First-principles data

SbICl8 (P4_1, tetragonal); r2SCAN+rVV10; energy above hull 0.0 meV/atom; cohesive energy 2.17 eV/atom; density 3.09 g/cm³; formation energy with spin-orbit coupling -0.692 eV/atom; vs experiment: SbICl8 (tetragonal): density 3 g/cm³ (single crystal, X-ray density, single-crystal X-ray diffraction)
trirutile CoSb2O6; r2SCAN+U; energy above hull 0.0 meV/atom; density 6.50 g/cm³; formation energy with spin-orbit coupling -1.626 eV/atom
C26H34N2O4 (P1, triclinic); r2SCAN+rVV10; energy above hull 193 meV/atom; cohesive energy 4.70 eV/atom; density 1.28 g/cm³
C13H10N4S (C2/c); r2SCAN+rVV10; energy above hull 317 meV/atom; cohesive energy 5.08 eV/atom; density 1.45 g/cm³
AgCrTiS4 (P2/m, monoclinic); r2SCAN; energy above hull 14 meV/atom; cohesive energy 4.32 eV/atom; density 4.21 g/cm³
BaZnOSe (P3m1); r2SCAN; energy above hull 63 meV/atom; cohesive energy 4.17 eV/atom; density 5.39 g/cm³
MnIn2I8 (C2/m, monoclinic); r2SCAN+U+rVV10; energy above hull 32 meV/atom; density 4.79 g/cm³; formation energy with spin-orbit coupling -0.634 eV/atom
Na2Ti2As2O (I4/mmm, tetragonal); r2SCAN; energy above hull 0.0 meV/atom; cohesive energy 4.31 eV/atom; density 4.06 g/cm³
C10H10F2S2 (P-1); r2SCAN+rVV10; energy above hull 178 meV/atom; cohesive energy 4.73 eV/atom; density 1.61 g/cm³
RbCrO3Cl (P2_1/c, monoclinic); r2SCAN; energy above hull 5 meV/atom; cohesive energy 4.23 eV/atom; density 3.00 g/cm³
SrAs3 (C2/m, monoclinic); r2SCAN+rVV10; energy above hull 19 meV/atom; cohesive energy 3.51 eV/atom; density 5.13 g/cm³
NaLiMnO3 (C2/m, monoclinic); r2SCAN+U; energy above hull 15 meV/atom; density 3.95 g/cm³
K4Ce3AcSe8 (R-3m); r2SCAN+rVV10; energy above hull 4 meV/atom; cohesive energy 4.68 eV/atom; density 4.68 g/cm³; formation energy with spin-orbit coupling -2.038 eV/atom
TlAgPuBr6 (P-31c, trigonal); r2SCAN+U; energy above hull 30 meV/atom; density 5.24 g/cm³
Ag2In2Te3S (C2, monoclinic); r2SCAN+rVV10; energy above hull 22 meV/atom; cohesive energy 3.15 eV/atom; density 5.79 g/cm³; formation energy with spin-orbit coupling -0.364 eV/atom
Ra3PbSe4 (Cmmm, orthorhombic); r2SCAN+rVV10; energy above hull 34 meV/atom; cohesive energy 4.19 eV/atom; density 6.80 g/cm³; formation energy with spin-orbit coupling -1.793 eV/atom
Na2Cr2SnSe6 (C2/m, monoclinic); r2SCAN; energy above hull 0.0 meV/atom; cohesive energy 3.44 eV/atom; density 4.76 g/cm³; formation energy with spin-orbit coupling -0.931 eV/atom
Y2CoRhO6 (P2_1/c, monoclinic); r2SCAN+U; energy above hull 24 meV/atom; density 6.67 g/cm³
Na2W4O13 (C2/m, monoclinic); r2SCAN; energy above hull 6 meV/atom; cohesive energy 6.06 eV/atom; density 6.29 g/cm³; formation energy with spin-orbit coupling -2.315 eV/atom; vs experiment: Na2W4O13 (P-1): formation enthalpy -4157.6 kJ/mol (298 K)
PbNp2O8 (C2/m, monoclinic); r2SCAN; energy above hull 125 meV/atom; cohesive energy 5.44 eV/atom; density 7.61 g/cm³; formation energy with spin-orbit coupling -2.341 eV/atom
Na5PuO4 (C2/m); r2SCAN; energy above hull 20 meV/atom; cohesive energy 3.94 eV/atom; density 4.19 g/cm³; formation energy with spin-orbit coupling -1.958 eV/atom
Tl2Hg2PaI6 (C2/m, monoclinic); r2SCAN+rVV10; energy above hull 103 meV/atom; cohesive energy 2.69 eV/atom; density 6.35 g/cm³; formation energy with spin-orbit coupling -0.658 eV/atom
YCrBr6 (C2, monoclinic); r2SCAN+U+rVV10; energy above hull 22 meV/atom; density 4.24 g/cm³
KBO2 (R-3c, rhombohedral); r2SCAN; energy above hull 0.0 meV/atom; cohesive energy 5.65 eV/atom; density 2.40 g/cm³; vs experiment: density 2.3 g/cm³ (298 K)
YSeF (R-3m, rhombohedral); r2SCAN; energy above hull 35 meV/atom; cohesive energy 5.69 eV/atom; density 4.88 g/cm³
Sr2Mn2O5 (Cmmm, orthorhombic); r2SCAN+U; energy above hull 66 meV/atom; density 5.22 g/cm³
La(SeO4)F (C2/m); r2SCAN; energy above hull 17 meV/atom; cohesive energy 4.92 eV/atom; density 4.18 g/cm³
Bi2Sn3Te6 (R-3m, rhombohedral); r2SCAN+rVV10; energy above hull 3 meV/atom; cohesive energy 3.05 eV/atom; density 7.00 g/cm³; formation energy with spin-orbit coupling -0.238 eV/atom
Tl4OIBr (P2_1/m, monoclinic); r2SCAN+rVV10; energy above hull 12 meV/atom; cohesive energy 2.94 eV/atom; density 7.89 g/cm³; formation energy with spin-orbit coupling -0.687 eV/atom
GeAs2Te4 (Pnma, orthorhombic); r2SCAN+rVV10; energy above hull 29 meV/atom; cohesive energy 2.88 eV/atom; density 5.95 g/cm³; formation energy with spin-orbit coupling 0.008 eV/atom; vs experiment: GeAs2Te4 (trigonal, R-3m): density 6.26 g/cm³ (X-ray density)
C20H18Fe3N4O18 (P-1, triclinic); r2SCAN+rVV10; energy above hull 166 meV/atom; cohesive energy 5.15 eV/atom; density 2.29 g/cm³
LiTl2MnBr5 (Cmc2_1, orthorhombic); r2SCAN+U+rVV10; energy above hull 22 meV/atom; density 5.54 g/cm³; formation energy with spin-orbit coupling -1.179 eV/atom